With r2SCAN+rVV10, we obtain for RbMgSnTe₃ (space group P2₁/m) a hull distance of 81 meV/atom, an atomization energy per atom of 3.03 eV per atom, a N(E_F) of 0.34 per eV per atom, an unrenormalised electronic heat capacity coefficient of 4.80 mJ/(mol K²), a density ρ of 4.64 g cm⁻³ and a spin-orbit-corrected formation energy per atom of -0.748 eV per atom.

With r2SCAN, we obtain for Ti₄NiSb₂ (space group I4/mcm) a hull distance of 41 meV/atom, an atomization energy per atom of 4.59 eV per atom, a N(E_F) of 0.51 per eV per atom, an unrenormalised electronic heat capacity coefficient of 8.40 mJ/(mol K²), a density ρ of 6.33 g cm⁻³ and a spin-orbit-corrected formation energy per atom of -0.520 eV per atom.

Calculations on a TiCu₈(110) slab (space group I4/mmm) (film 10.9 angstroms in thickness) with PBEsol+DMFT yield an electronic heat capacity coefficient of 19.485 mJ/(mol K²).

Calculations on A15 Cr with r2SCAN yield a hull distance of 355 meV/atom, an atomization energy per atom of 3.13 eV per atom, a N(E_F) of 0.46 per eV per atom, an unrenormalised electronic heat capacity coefficient of 1.08 mJ/(mol K²) and a density ρ of 7.54 g cm⁻³. As measured, it has a density of 7.152 g/cm³ (Cr3Si type). As measured, Cr (bcc, Im-3m) has a cohesive energy of 395 kJ/mol, or 4.09 eV per atom and a Sommerfeld coefficient of 1.4 mJ/(mol K²).

With r2SCAN, we obtain for YPd₂Ga (space group Pnma) a heat capacity C_v at 50 K of 39.6 J/(mol K), a heat capacity C_v at 100 K of 73.6 J/(mol K), a heat capacity C_v at 200 K of 91.6 J/(mol K), a heat capacity C_v at 298 K of 96.0 J/(mol K), a heat capacity C_v at 600 K of 98.8 J/(mol K) and a heat capacity C_v at 1000 K of 99.6 J/(mol K).

Calculations on TbAl₄ (space group Imma) with r2SCAN yield a hull distance of 13 meV/atom, a N(E_F) of 0.25 per eV per atom, an unrenormalised electronic heat capacity coefficient of 3.00 mJ/(mol K²) and a density ρ of 4.70 g cm⁻³. Experimentally, TbAl4 (phase not stated) has a density of 4.661 g/cm³ (X-ray density).

With r2SCAN+rVV10, we obtain for LaSnBi₂ (space group P4/mmm) a hull distance of 59 meV/atom, an atomization energy per atom of 3.80 eV per atom, a N(E_F) of 0.58 per eV per atom, an unrenormalised electronic heat capacity coefficient of 5.52 mJ/(mol K²), a density ρ of 9.44 g cm⁻³ and a spin-orbit-corrected formation energy per atom of -0.606 eV per atom.

With r2SCAN, we obtain for CeCr₂IO₈ (space group Cmmm) a hull distance of 244 meV/atom, an atomization energy per atom of 4.75 eV per atom, a N(E_F) of 0.16 per eV per atom, an unrenormalised electronic heat capacity coefficient of 4.6 mJ/(mol K²), a density ρ of 5.80 g cm⁻³ and a spin-orbit-corrected formation energy per atom of -1.835 eV per atom.